{"formula": "Sr₂VN₃", "sg": "C2/c", "xc": "r2SCAN", "magnetic moment [μ_B/atom]": 0.00}